Simulation summary

HISS run on Mn3Ta2O8 (space group I41/a), on the r2SCAN+U structure finished: calculated least direct gap = 4.72 eV
r2SCAN run on Ba5 Ca2 (space group No. 15) finished: nearest neighbours (Ca–Ca) = 4.10 Å, nearest neighbours (Ba–Ba) = 4.25 Å, nearest neighbours (Ba–Ca) = 4.25 Å
rev-vdW-DF2 run on C3 Hf1 Si2 (space group No. 156) finished: calculated band gap = 1.10 eV
MS0 run on Bi1 F2 Pb2 Sb1 Zn2 (space group No. 99) finished: energy of formation = -0.75 eV per atom
r2SCAN run on Co1 La2 Si3 (space group No. 191) finished: mean Bader charge (La) = 1.47 e, mean Bader charge (Co) = -0.69 e, mean Bader charge (Si) = -0.75 e
r2SCAN+rVV10 run on TmMg(100)/SiGe(110) interface finished: shortest distance across = 2.73 Å, interface dipole = -1.56 eV
PBEsol run on Pb3Zn4S7 (space group Cm) finished: energy of formation = -0.57 eV per atom
HSE06 + SOC run on β-Si3N4 (space group P63/m), electrons finished: Seebeck coefficient at 900 K (doping 1e+18 per cm³) = -667 μV/K, Seebeck coefficient at 900 K (doping 1e+19 per cm³) = -470 μV/K, Seebeck coefficient at 900 K (doping 1e+20 per cm³) = -287 μV/K, Seebeck coefficient at 900 K (doping 1e+21 per cm³) = -167 μV/K
SevenNet-l3i5 (machine-learned potential) run on ordered Zn0.2Mg0.8S0.4Se0.6 (space group No. 119) finished: energy of formation = -1.18 eV per atom
r2SCAN+rVV10 run on At2 Eu1 (space group No. 164) finished: electron mass (in the ab plane) = 0.47 m_e
r2SCAN run on Ag5 Ba1 Y4 (space group No. 123) finished: colour CIELAB (L*) = 67, colour CIELAB (a*) = 6, colour CIELAB (b*) = -2, colour CIELAB (C*) = 6
r2SCAN with HSE06 band edges run on Br1 Cu1 O2 Sr2 (space group No. 166), V_Sr defect, in the growth that favours it most finished: formation energy with Fermi level at valence band top (charge 0) = 2.95 eV, formation energy with Fermi level at valence band top (charge -1) = 4.38 eV, formation energy with Fermi level at valence band top (charge -2) = 6.35 eV